Calculated properties

1. CuIn4AlSe8 [P-42m]: r2SCAN+rVV10 shifted to the HSE06 gap calculated absorption onset relative to the band gap 0.04 eV, E_onset (direct absorption, α = 10/μm) 2.55 eV, direct optical absorption coefficient α at λ = 589 nm 5.4 per μm, ideal solar conversion efficiency of a 0.5 micron thick PV cell without phonon-assisted absorption 31.1 %
2. NbLiCsCl₆ [P3̄1c, trigonal]: r2SCAN+rVV10 shifted to the HSE06 gap calculated absorption onset relative to the band gap 0.01 eV, E_onset (direct absorption, α = 10/μm) 4.42 eV, direct optical absorption coefficient α at λ = 589 nm 0.00 per μm, ideal solar conversion efficiency of a 0.5 micron thick PV cell without phonon-assisted absorption 8.6 %
3. WP₂O₇ [P2₁, monoclinic]: r2SCAN+U shifted to the HSE06 gap calculated absorption onset relative to the band gap 0.15 eV, E_onset (direct absorption, α = 10/μm) 4.42 eV, direct optical absorption coefficient α at λ = 589 nm 6.8 per μm, ideal solar conversion efficiency of a 0.5 micron thick PV cell without phonon-assisted absorption 12.1 %
4. Tl2Pb2Se3 [C2/m]: r2SCAN+rVV10 shifted to the HSE06 gap calculated absorption onset relative to the band gap 0.75 eV, E_onset (direct absorption, α = 10/μm) 1.85 eV, direct optical absorption coefficient α at λ = 589 nm 25 per μm, ideal solar conversion efficiency of a 0.5 micron thick PV cell without phonon-assisted absorption 11.3 %
5. Mo₂CeLaO₈ [I4̄, tetragonal]: r2SCAN+U shifted to the HSE06 gap calculated absorption onset relative to the band gap 0.21 eV, E_onset (direct absorption, α = 10/μm) 4.92 eV, direct optical absorption coefficient α at λ = 589 nm 3.1 per μm, ideal solar conversion efficiency of a 0.5 micron thick PV cell without phonon-assisted absorption 22.1 %
6. C32H22CuN8O4S4 [P1]: r2SCAN+rVV10 shifted to the HSE06 gap calculated absorption onset relative to the band gap 0.03 eV, E_onset (direct absorption, α = 10/μm) 2.87 eV, direct optical absorption coefficient α at λ = 589 nm 1.3 per μm, ideal solar conversion efficiency of a 0.5 micron thick PV cell without phonon-assisted absorption 20.0 %
7. LiNbO3-type PbZnO3 [R3c]: r2SCAN shifted to the HSE06 gap calculated absorption onset relative to the band gap 0.76 eV, E_onset (direct absorption, α = 10/μm) 2.44 eV, direct optical absorption coefficient α at λ = 589 nm 3.8 per μm, ideal solar conversion efficiency of a 0.5 micron thick PV cell without phonon-assisted absorption 18.8 %
8. BiAgSrTe₃ [P2₁/m, monoclinic]: r2SCAN+rVV10 shifted to the HSE06 gap calculated absorption onset relative to the band gap 0.52 eV, E_onset (direct absorption, α = 10/μm) 2.16 eV, direct optical absorption coefficient α at λ = 589 nm 6.8 per μm, ideal solar conversion efficiency of a 0.5 micron thick PV cell without phonon-assisted absorption 18.9 %
9. AuBiS₂ [Cm, monoclinic]: r2SCAN shifted to the HSE06 gap + spin-orbit coupling calculated absorption onset relative to the band gap 0.23 eV, E_onset (direct absorption, α = 10/μm) 1.71 eV, direct optical absorption coefficient α at λ = 589 nm 24 per μm, ideal solar conversion efficiency of a 0.5 micron thick PV cell without phonon-assisted absorption 26.2 %
10. PtMnLi₃O₆ [C2, monoclinic]: r2SCAN shifted to the HSE06 gap calculated absorption onset relative to the band gap 0.13 eV, E_onset (direct absorption, α = 10/μm) 0.79 eV, direct optical absorption coefficient α at λ = 589 nm 7.2 per μm, ideal solar conversion efficiency of a 0.5 micron thick PV cell without phonon-assisted absorption 18.0 %
11. RuMgKCl₆ [P312, trigonal]: r2SCAN+rVV10 shifted to the HSE06 gap calculated absorption onset relative to the band gap 0.04 eV, E_onset (direct absorption, α = 10/μm) 4.21 eV, direct optical absorption coefficient α at λ = 589 nm 0.00 per μm, ideal solar conversion efficiency of a 0.5 micron thick PV cell without phonon-assisted absorption 9.1 %
12. vanadium diselenide (VSe₂) [Cmce, orthorhombic]: r2SCAN+rVV10 shifted to the HSE06 gap calculated absorption onset relative to the band gap 0.21 eV, E_onset (direct absorption, α = 10/μm) 1.48 eV, direct optical absorption coefficient α at λ = 589 nm 38 per μm, ideal solar conversion efficiency of a 0.5 micron thick PV cell without phonon-assisted absorption 20.3 %
13. Ag₃RbSeS [C2/m, monoclinic]: r2SCAN shifted to the HSE06 gap calculated absorption onset relative to the band gap 0.06 eV, E_onset (direct absorption, α = 10/μm) 2.26 eV, direct optical absorption coefficient α at λ = 589 nm 7.8 per μm, ideal solar conversion efficiency of a 0.5 micron thick PV cell without phonon-assisted absorption 28.1 %
14. InTlO₂ [R3̄m, rhombohedral]: r2SCAN shifted to the HSE06 gap calculated absorption onset relative to the band gap 0.72 eV, E_onset (direct absorption, α = 10/μm) 2.83 eV, direct optical absorption coefficient α at λ = 589 nm 1.2 per μm, ideal solar conversion efficiency of a 0.5 micron thick PV cell without phonon-assisted absorption 11.7 %
15. V₄CaO₁₀ [Pmm2, orthorhombic]: r2SCAN+U shifted to the HSE06 gap calculated absorption onset relative to the band gap 0.04 eV, E_onset (direct absorption, α = 10/μm) 4.17 eV, direct optical absorption coefficient α at λ = 589 nm 2.3 per μm, ideal solar conversion efficiency of a 0.5 micron thick PV cell without phonon-assisted absorption 10.6 %
16. MnLaN₃ [C2/m, monoclinic]: r2SCAN shifted to the HSE06 gap calculated absorption onset relative to the band gap 0.43 eV, E_onset (direct absorption, α = 10/μm) 2.62 eV, direct optical absorption coefficient α at λ = 589 nm 0.00 per μm, ideal solar conversion efficiency of a 0.5 micron thick PV cell without phonon-assisted absorption 12.7 %
17. BiCdCa₂P [Cmc2₁, orthorhombic]: r2SCAN+rVV10 shifted to the HSE06 gap calculated absorption onset relative to the band gap 0.27 eV, E_onset (direct absorption, α = 10/μm) 2.05 eV, direct optical absorption coefficient α at λ = 589 nm 10 per μm, ideal solar conversion efficiency of a 0.5 micron thick PV cell without phonon-assisted absorption 23.7 %
18. LaKSiTe₄ [P2₁, monoclinic]: r2SCAN+rVV10 shifted to the HSE06 gap calculated absorption onset relative to the band gap 0.20 eV, E_onset (direct absorption, α = 10/μm) 2.73 eV, direct optical absorption coefficient α at λ = 589 nm 0.44 per μm, ideal solar conversion efficiency of a 0.5 micron thick PV cell without phonon-assisted absorption 18.4 %
19. copper chromium diselenide (CuCrSe₂) [R3m, rhombohedral]: r2SCAN shifted to the HSE06 gap calculated absorption onset relative to the band gap 0.75 eV, E_onset (direct absorption, α = 10/μm) 1.81 eV, direct optical absorption coefficient α at λ = 589 nm 20 per μm, ideal solar conversion efficiency of a 0.5 micron thick PV cell without phonon-assisted absorption 13.2 %
20. BiTl₃Sb₂Te₆ [C2/m, monoclinic]: r2SCAN+rVV10 shifted to the HSE06 gap calculated absorption onset relative to the band gap 0.45 eV, E_onset (direct absorption, α = 10/μm) 1.27 eV, direct optical absorption coefficient α at λ = 589 nm 120 per μm, ideal solar conversion efficiency of a 0.5 micron thick PV cell without phonon-assisted absorption 8.1 %
21. Cu₃BiSe₃ [R3̄, rhombohedral]: r2SCAN shifted to the HSE06 gap + spin-orbit coupling calculated absorption onset relative to the band gap 0.05 eV, E_onset (direct absorption, α = 10/μm) 1.02 eV, direct optical absorption coefficient α at λ = 589 nm 49 per μm, ideal solar conversion efficiency of a 0.5 micron thick PV cell without phonon-assisted absorption 26.0 %
22. MoP₂O₈ [P3̄m1, trigonal]: r2SCAN+rVV10 shifted to the HSE06 gap calculated absorption onset relative to the band gap 0.01 eV, E_onset (direct absorption, α = 10/μm) 2.55 eV, direct optical absorption coefficient α at λ = 589 nm 0.00 per μm, ideal solar conversion efficiency of a 0.5 micron thick PV cell without phonon-assisted absorption 17.2 %
23. Na4PdU3N8 [C2/m]: r2SCAN shifted to the HSE06 gap calculated absorption onset relative to the band gap 0.05 eV, E_onset (direct absorption, α = 10/μm) 2.58 eV, direct optical absorption coefficient α at λ = 589 nm 2.1 per μm, ideal solar conversion efficiency of a 0.5 micron thick PV cell without phonon-assisted absorption 19.9 %
24. C₁₆H₁₆Cl₂N₂O₃ [P1̄, triclinic]: r2SCAN+rVV10 shifted to the HSE06 gap calculated absorption onset relative to the band gap 0.03 eV, E_onset (direct absorption, α = 10/μm) 3.63 eV, direct optical absorption coefficient α at λ = 589 nm 0.00 per μm
25. K2CeAu2Se4 [C2/m]: r2SCAN+rVV10 shifted to the HSE06 gap calculated absorption onset relative to the band gap 0.14 eV, E_onset (direct absorption, α = 10/μm) 1.67 eV, direct optical absorption coefficient α at λ = 589 nm 16 per μm, ideal solar conversion efficiency of a 0.5 micron thick PV cell without phonon-assisted absorption 24.5 %
26. Rb₃FrS₂ [P4̄m2, tetragonal]: r2SCAN+rVV10 shifted to the HSE06 gap calculated absorption onset relative to the band gap 0.66 eV, E_onset (direct absorption, α = 10/μm) 3.79 eV, direct optical absorption coefficient α at λ = 589 nm 0.00 per μm, ideal solar conversion efficiency of a 0.5 micron thick PV cell without phonon-assisted absorption 2.2 %
27. Ho₂SrS₄ [Pnma, orthorhombic]: r2SCAN shifted to the HSE06 gap (remark: 4f levels left out) calculated absorption onset relative to the band gap 0.78 eV, E_onset (direct absorption, α = 10/μm) 4.06 eV, direct optical absorption coefficient α at λ = 589 nm 0.00 per μm, ideal solar conversion efficiency of a 0.5 micron thick PV cell without phonon-assisted absorption 1.8 %
28. NpIn₃Cl₇ [Cm, monoclinic]: r2SCAN+rVV10 shifted to the HSE06 gap calculated absorption onset relative to the band gap 0.08 eV, E_onset (direct absorption, α = 10/μm) 2.16 eV, direct optical absorption coefficient α at λ = 589 nm 6.0 per μm, ideal solar conversion efficiency of a 0.5 micron thick PV cell without phonon-assisted absorption 27.3 %
29. GaCoNd₃S₇ [P6₃, hexagonal]: r2SCAN shifted to the HSE06 gap (remark: 4f levels left out) calculated absorption onset relative to the band gap 0.18 eV, E_onset (direct absorption, α = 10/μm) 3.45 eV, direct optical absorption coefficient α at λ = 589 nm 0.63 per μm, ideal solar conversion efficiency of a 0.5 micron thick PV cell without phonon-assisted absorption 17.1 %
30. BaAgCrSe3 [P21/m]: r2SCAN shifted to the HSE06 gap calculated absorption onset relative to the band gap 0.24 eV, E_onset (direct absorption, α = 10/μm) 2.08 eV, direct optical absorption coefficient α at λ = 589 nm 12 per μm, ideal solar conversion efficiency of a 0.5 micron thick PV cell without phonon-assisted absorption 25.8 %
31. CoLi₇N₄ [P4₂/nmc, tetragonal]: r2SCAN shifted to the HSE06 gap calculated absorption onset relative to the band gap 0.25 eV, E_onset (direct absorption, α = 10/μm) 2.06 eV, direct optical absorption coefficient α at λ = 589 nm 17 per μm, ideal solar conversion efficiency of a 0.5 micron thick PV cell without phonon-assisted absorption 19.5 %
32. ordered Rb₁.₅Li₁.₅Sb [R3̄m, rhombohedral]: r2SCAN+rVV10 shifted to the HSE06 gap calculated absorption onset relative to the band gap 0.24 eV, E_onset (direct absorption, α = 10/μm) 2.33 eV, direct optical absorption coefficient α at λ = 589 nm 4.1 per μm, ideal solar conversion efficiency of a 0.5 micron thick PV cell without phonon-assisted absorption 21.2 %